First-principles data

Compound & Symmetry & Method & Formation energy per atom [eV/atom] \\
\hline
orthorhombic rubidium copper tantalum telluride (RbCu₂TaTe₄) & Ama2 & r2SCAN+rVV10 & -0.53 \\